{"formula": "PtAg3", "sg": "#221", "xc": "PBEsol+SOC", "unscreened plasma energy ħω_pl [eV]": 6.7, "Fermi-surface rms of the electron group velocity [×10⁶ m/s]": 0.85, "N_↑(E_F) + N_↓(E_F) [per eV per atom]": 0.38, "electron-phonon coupling strength": 0.13, "transport EPC parameter": 0.12, "phonon energy ħω where cumulative λ_tr(ω) reaches λ_tr/2 [meV]": 13}
{"formula": "Y2Ga6Al", "sg": "P-3m1", "xc": "r2SCAN", "a-axis plasma energy [eV]": 5.1, "ħω_p,c [eV]": 3.9}
{"formula": "Mg3Ru2", "sg": "#213", "xc": "r2SCAN", "unscreened plasma energy ħω_pl [eV]": 2.1, "Fermi-surface rms of the electron group velocity [×10⁶ m/s]": 0.27, "N_↑(E_F) + N_↓(E_F) [per eV per atom]": 0.39, "electron-phonon coupling strength": 0.26, "transport EPC parameter": 0.26, "phonon energy ħω where cumulative λ_tr(ω) reaches λ_tr/2 [meV]": 20}
{"formula": "MgRh4Ga3", "sg": "R-3m", "xc": "r2SCAN", "unscreened plasma energy ħω_pl [eV]": 4.7, "Fermi-surface rms of the electron group velocity [×10⁶ m/s]": 0.71, "ω_log [meV]": 18, "α²F(ω)/ω-weighted RMS phonon energy [meV]": 22, "Eliashberg function moment 2∫ω α²F(ω) dω [meV²]": 36, "λ-weighted median phonon energy [meV]": 18}
{"formula": "SrPd4B", "sg": "#62", "xc": "r2SCAN", "a-axis plasma energy [eV]": 4.2, "b-axis plasma energy [eV]": 3.0, "ħω_p,c [eV]": 2.5}
{"formula": "Ca2Pt4P3", "sg": "#119", "xc": "PBEsol+SOC", "remark": "Its bands change steeply within kT of the Fermi level, as in a semimetal, so the values depend strongly on where the functional puts the bands' edges", "unscreened plasma energy ħω_pl [eV]": 2.7, "Fermi-surface rms of the electron group velocity [×10⁶ m/s]": 0.27, "N_↑(E_F) + N_↓(E_F) [per eV per atom]": 0.64, "electron-phonon coupling strength": 4.24, "transport EPC parameter": 4.09, "phonon energy ħω where cumulative λ_tr(ω) reaches λ_tr/2 [meV]": 2.6}
{"formula": "Mo3NiB3", "sg": "Cmcm", "xc": "r2SCAN", "unscreened plasma energy ħω_pl [eV]": 3.9, "Fermi-surface rms of the electron group velocity [×10⁶ m/s]": 0.41, "N_↑(E_F) + N_↓(E_F) [per eV per atom]": 0.36, "electron-phonon coupling strength": 0.35, "transport EPC parameter": 0.36, "phonon energy ħω where cumulative λ_tr(ω) reaches λ_tr/2 [meV]": 27}